DFT results

According to r²SCAN+U+rVV10, Tl2CuVCl6 in P-3m1, #164 has a Tl 6s orbital occupancy per atom of 2.0, a VBM-referenced center of mass of the occupied Tl 6s partial DOS of -4.52 eV, a Tl 6p orbital occupancy per atom of 0.7, a Cu 3d orbital occupancy per atom of 9.7, a VBM-referenced center of mass of the occupied Cu 3d partial DOS of -0.99 eV and a V 3d orbital occupancy per atom of 3.5.
At the r²SCAN+rVV10 level, AuInS2 in Pnma, #62 shows an Au 5d orbital occupancy per atom of 9.6, a VBM-referenced center of mass of the occupied Au 5d partial DOS of -2.80 eV, an In 5s orbital occupancy per atom of 1.0, a VBM-referenced center of mass of the occupied In 5s partial DOS of -6.20 eV, an In 5p orbital occupancy per atom of 1.5 and a S 3p orbital occupancy per atom of 4.6.
At the r²SCAN+rVV10 level, C13H11NO3S in P-1 shows a C 2p orbital occupancy per atom of 2.8, a VBM-referenced center of mass of the occupied C 2p partial DOS of -4.16 eV, a H 1s orbital occupancy per atom of 0.7, a VBM-referenced center of mass of the occupied H 1s partial DOS of -5.37 eV, an O 2p orbital occupancy per atom of 4.7 and a VBM-referenced center of mass of the occupied O 2p partial DOS of -3.01 eV.
According to r²SCAN+rVV10, Rb2VSeS2 in C2/m, #12 has a Rb 4p orbital occupancy per atom of 6.0, a VBM-referenced center of mass of the occupied Rb 4p partial DOS of -11.12 eV, a V 3d orbital occupancy per atom of 3.8, a VBM-referenced center of mass of the occupied V 3d partial DOS of -2.55 eV, a Se 4p orbital occupancy per atom of 4.9 and a VBM-referenced center of mass of the occupied Se 4p partial DOS of -2.13 eV.
According to r2SCAN meta-GGA, AgGaSn in Imm2, #44 has an Ag 4d orbital occupancy per atom of 9.8, an Ag 4d-band center vs. EF (occupied states) of -5.36 eV, a Ga 4s orbital occupancy per atom of 1.3, a Ga 4s-band center vs. EF (occupied states) of -6.30 eV, a Ga 4p orbital occupancy per atom of 2.2 and a Ga 4p-band center vs. EF (occupied states) of -3.64 eV.
At the r2SCAN meta-GGA level, La5Ir2O12 in C2/m, #12 shows a La 5d orbital occupancy per atom of 1.1, a VBM-referenced center of mass of the occupied La 5d partial DOS of -3.41 eV, a La 4f orbital occupancy per atom of 0.2, a VBM-referenced center of mass of the occupied La 4f partial DOS of -2.51 eV, an Ir 5d orbital occupancy per atom of 6.5 and a VBM-referenced center of mass of the occupied Ir 5d partial DOS of -3.96 eV.
According to r²SCAN+U, TiV7O12 in P1, #1 has a Ti 3d orbital occupancy per atom of 1.9, a VBM-referenced center of mass of the occupied Ti 3d partial DOS of -5.81 eV, a V 3d orbital occupancy per atom of 3.2, a VBM-referenced center of mass of the occupied V 3d partial DOS of -2.80 eV, an O 2p orbital occupancy per atom of 5.0 and a VBM-referenced center of mass of the occupied O 2p partial DOS of -5.21 eV.
According to r2SCAN meta-GGA, Cs2KAgF6 in Fm-3m has a Cs 5p orbital occupancy per atom of 5.9, a VBM-referenced center of mass of the occupied Cs 5p partial DOS of -5.65 eV, a K 3p orbital occupancy per atom of 6.0, a VBM-referenced center of mass of the occupied K 3p partial DOS of -10.45 eV, an Ag 4d orbital occupancy per atom of 8.9 and a VBM-referenced center of mass of the occupied Ag 4d partial DOS of -3.48 eV.
At the r2SCAN meta-GGA level, YMg2Au in Cmcm, #63 shows an Y 4d orbital occupancy per atom of 2.4, an Y 4d-band center vs. EF (occupied states) of -1.78 eV, an Au 5d orbital occupancy per atom of 9.7 and an Au 5d-band center vs. EF (occupied states) of -5.31 eV.
According to r2SCAN meta-GGA, KBe4(BO3)3 in P2/c has a K 3p orbital occupancy per atom of 6.0, a VBM-referenced center of mass of the occupied K 3p partial DOS of -11.06 eV, a B 2p orbital occupancy per atom of 1.1, a VBM-referenced center of mass of the occupied B 2p partial DOS of -4.81 eV, an O 2p orbital occupancy per atom of 5.0 and a VBM-referenced center of mass of the occupied O 2p partial DOS of -3.29 eV.
At the r2SCAN meta-GGA level, Zr3InB in Pm-3m, #221 shows a Zr 4d orbital occupancy per atom of 2.9, a Zr 4d-band center vs. EF (occupied states) of -1.99 eV, an In 5s orbital occupancy per atom of 1.2, an In 5s-band center vs. EF (occupied states) of -5.94 eV, an In 5p orbital occupancy per atom of 2.6 and an In 5p-band center vs. EF (occupied states) of -1.98 eV.
According to r²SCAN+rVV10, C10H12Cu2N10O2 in P21/c, #14 has a Cu 3d orbital occupancy per atom of 9.3, a VBM-referenced center of mass of the occupied Cu 3d partial DOS of -1.98 eV, a C 2p orbital occupancy per atom of 2.4, a VBM-referenced center of mass of the occupied C 2p partial DOS of -5.59 eV, an O 2p orbital occupancy per atom of 4.7 and a VBM-referenced center of mass of the occupied O 2p partial DOS of -4.12 eV.